crystal; method; remark; result
Cmcm Ca3VN3(100) on I-42m Zr3GeO8(001); r2SCAN+rVV10; -; "W_sep 1.35 J m-2; minimum interfacial distance 2.18 Å; interface dipole potential -1.96 eV"
Y₄C₅ (100)/CaS (100) junction; r2SCAN+rVV10; this method failed a lab check: work of separation; W_sep 0.664 J m-2
P-4m2 AlInP2(100) [zincblende (110)] on Cmc21 HfGeTe4(010); r2SCAN+rVV10; -; "W_sep 0.38 J m-2; minimum interfacial distance 2.94 Å; interface dipole potential 0.72 eV"
BeO (112̄0)/RuSi (110) junction; r2SCAN+rVV10; -; "W_sep 0.658 J m-2; minimum interfacial distance 1.78 Å; interface dipole potential -1.81 eV"
Fm-3m NaCl(100) on F-43m InP(100); r2SCAN+rVV10; -; "W_sep 0.282 J m-2; minimum interfacial distance 2.82 Å; interface dipole potential -0.504 eV"
NdSe (100)/FeB (110) junction; r2SCAN+rVV10; -; "W_sep 2.42 J m-2; minimum interfacial distance 2.57 Å; work function of NdSe minus that of FeB -1.88 eV"
Be(0001) on MoSi2(101) (molybdenum disilicide structure); r2SCAN+rVV10; -; "W_sep 2.90 J m-2; effective work of adhesion min(W_sep, 2γ_metal) 2.90 J m-2; Young–Dupré contact angle 63 deg; interfacial spacing d 1.74 Å"
Au (111)/CeO₂ (111) junction; r2SCAN+rVV10; this method failed a lab check: work of separation; W_sep 0.788 J m-2
RuIn₃ (100)/La₂SiO₅ (100) junction; r2SCAN+rVV10; -; "W_sep 1.02 J m-2; minimum interfacial distance 2.17 Å; interface dipole potential 2.26 eV"
Ca₂Sn (100)/Na₂S (111) junction; r2SCAN+rVV10; -; "W_sep 0.655 J m-2; minimum interfacial distance 2.71 Å; interface dipole potential 1.59 eV"
tetragonal HfO₂ (100)/Si₂N₂O (110) junction, lattice match 2; r2SCAN+rVV10; -; "W_sep 2.63 J m-2; minimum interfacial distance 1.61 Å; interface dipole potential -1.50 eV"
Pt (111)/VIr₃ (111) junction; r2SCAN+rVV10; -; "W_sep 4.89 J m-2; minimum interfacial distance 2.70 Å; work function of Pt minus that of VIr₃ 0.259 eV"
V₂O₅ (001)/hexagonal MoS₂ (0001) junction; r2SCAN+rVV10; -; "W_sep 0.21 J m-2; minimum interfacial distance 2.83 Å; interface dipole potential 1.72 eV"
NbRuSb (110)/cubic GeTe (100) junction, lattice match 2; r2SCAN+rVV10; -; "W_sep 1.60 J m-2; minimum interfacial distance 2.53 Å; interface dipole potential -0.426 eV"
interface between CuAu (101) and NaF (001); r2SCAN+rVV10; this method failed a lab check: a work of adhesion's change between two substrates; "W_sep 0.39 J m-2; effective work of adhesion min(W_sep, 2γ_metal) 0.39 J m-2; Young–Dupré contact angle 136 deg"
Pm-3m TiTc(100) on Pnma BaH2(100); r2SCAN+rVV10; this method failed a lab check: work of separation; W_sep 1.99 J m-2
F-43m GaAs(110) on P-1 Ca2V2O7(001); r2SCAN+rVV10; -; "W_sep 0.42 J m-2; minimum interfacial distance 1.94 Å; interface dipole potential 0.95 eV"
P42/mnm GeO2(110) on P63/mmc AgAlO2(10-10); r2SCAN+rVV10; -; "W_sep 0.467 J m-2; minimum interfacial distance 2.48 Å; interface dipole potential -0.0158 eV"
SrN₂O₆ (100)/ZrGeO₄ (001) junction; r2SCAN+rVV10; -; "W_sep 0.50 J m-2; minimum interfacial distance 2.30 Å; interface dipole potential 0.42 eV"
ThGe (100)/Ag (100) junction; r2SCAN+rVV10; -; "W_sep 1.82 J m-2; minimum interfacial distance 2.53 Å; work function of ThGe minus that of Ag -0.46 eV"
P63/mmc Zn(0001) on P-3m1 Ge2Sb2Te5(0001); r2SCAN+rVV10; this method failed a lab check: work of separation; W_sep 0.493 J m-2
rhombohedral LaAlO₃ (101̄4)/Sb₂S₃ (100) junction; r2SCAN+rVV10; -; "W_sep 0.700 J m-2; minimum interfacial distance 2.22 Å; interface dipole potential -0.358 eV"
TiSb₂ (112)/MgSiN₂ (010) junction; r2SCAN+rVV10; this method failed a lab check: work of separation; W_sep 0.97 J m-2
Cu (100)/TiAl (110) junction; r2SCAN+rVV10; -; "W_sep 3.16 J m-2; minimum interfacial distance 2.41 Å; work function of Cu minus that of TiAl 0.396 eV"